DFT-PBEsol gives Sc2Mn3Ir in R-3m a volume of the unit cell (hexagonal axes, Z = 3) of 253.4 Å³ and a volume per atom of 14.08 Å³.
DFT-r2SCAN gives CaAgCuSi2 in I-4m2 a unit cell volume (Z = 2) of 175.8 Å³ and a volume per atom of 17.58 Å³.
PET-OMat-S (machine-learned potential) gives Ag6Cr2O8BrCl in P4mm a unit cell volume of 302.9 Å³ and a number of atoms in the cell of 18.
DFT-PBEsol gives CaPtAuAl2 in Fmm2 a unit-cell volume (Z = 4) of 384.9 Å³.
DFT-PBEsol predicts that ZrNiSi3 in Cmmm has a volume of the conventional unit cell (20 atoms) of 295.1 Å³.
MACE-MPA-0 (machine-learned potential) predicts that LiNbO3-type ZnGeO3 in R3c has a cell volume V (hexagonal axes, 30 atoms) of 298.3 Å³.
AM05 predicts that CdAgZn in P-6m2 has a volume of the unit cell (Z = 1) of 51.06 Å³ and a volume per atom of 17.02 Å³.
r²SCAN+rVV10 gives RbSrVS4 in P21/m a unit cell volume of 380.0 Å³ and a number of formula units Z of 2.
LAK predicts that BC8 C has a cell volume of 90.50 Å³ and a number of atoms in the cell of 16.
PET-OMat-S (machine-learned potential) gives MoSTe in F-43m a conventional cell volume (48 atoms) of 1088 Å³ and a volume per atom of 22.67 Å³.
DFT-r2SCAN gives Heusler Ru2FeSn a unit-cell volume (Z = 4) of 236.5 Å³.
DFT-r2SCAN gives Hf5Pd3 in P4/mmm a cell volume V of 152.6 Å³ and a number of formula units Z of 1.
r²SCAN+D3(BJ) gives Ta2Se in P4/nmm a volume of the conventional unit cell of 112.1 Å³, a number of formula units Z of 2 and a volume per atom of 18.68 Å³.
vdW-DF-cx predicts that ScIn2Se4 in R-3m has a unit-cell volume (hexagonal axes) of 568.5 Å³ and a number of formula units Z of 3.
DFT-r2SCAN predicts that Tc4Os3Al in Pmma has a unit cell volume (Z = 4) of 452.8 Å³.
DFT-r2SCAN predicts that Nb4Ru in I4/m has a unit cell volume (Z = 2) of 170.2 Å³.
r²SCAN+SOC gives Cs4CaF5 in I4/m a unit-cell volume of 577.3 Å³, a number of formula units Z of 2 and a volume per atom of 28.86 Å³.
DFT-PBEsol gives SrInP in Pnma a unit-cell volume (Z = 4) of 322.7 Å³.
r²SCAN0 gives SnGeS3 in P21/c a volume of the conventional unit cell of 541.0 Å³, a number of atoms in the cell of 20 and a volume per atom of 27.05 Å³.
DFT-PBE gives CsLuS2 in R-3m a volume of the conventional unit cell (hexagonal axes, Z = 3) of 338.5 Å³.
MACE-MPA-0 (machine-learned potential) predicts that BaSrAg2P2 in P-3m1 has a volume of the conventional unit cell of 149.9 Å³ and a number of formula units Z of 1.
DFT-r2SCAN gives KReN2 in P63/mmc a unit cell volume (8 atoms) of 95.60 Å³.
SevenNet-l3i5 (machine-learned potential) predicts that NaNbO3 in R3m has a unit cell volume (hexagonal axes) of 196.0 Å³ and a number of formula units Z of 3.
DFT-PBE predicts that Cs2LiGaI6 in P4/mmm has a volume of the unit cell of 419.9 Å³ and a number of formula units Z of 1.
DFT-r2SCAN gives MgTi4Ni5Pd10 in P4/m a conventional cell volume of 274.8 Å³, a number of formula units Z of 1 and a volume per atom of 13.74 Å³.
DFT-PBEsol predicts that ordered Sn0.5Ge0.5C2 in P-3m1 has a volume of the unit cell (12 atoms) of 126.8 Å³.
DFT-PBE gives CsHg2Br5 in P21/m a unit-cell volume (Z = 2) of 645.3 Å³.
DFT (LDA) predicts that In2AlP3 in P3m1 has a cell volume V of 138.1 Å³ and a number of atoms in the cell of 6.
PET-MAD-S 1.6 (machine-learned potential) predicts that SnGe in P63mc has a unit cell volume of 116.2 Å³ and a number of formula units Z of 2.
r²SCAN+rVV10 predicts that SrLaCuSe3 in P21/m has a unit cell volume (12 atoms) of 325.9 Å³ and a volume per atom of 27.16 Å³.
DFT-r2SCAN gives BaPbSSe in R3m a cell volume V (hexagonal axes) of 376.8 Å³ and a number of atoms in the cell of 12.
DFT-HSE06 predicts that CaTiF6 in Fm-3m has a cell volume V of 562.6 Å³ and a number of atoms in the cell of 32.